TPSS predicts that Ge1 Sn1 [F-43m] has a unit cell volume of 236.8 Å³, a number of formula units Z of 4 and a volume per atom of 29.60 Å³. optB88-vdW predicts that Sn2SSe [P4/mmm] has a unit cell volume of 105.7 Å³ and a number of formula units Z of 1.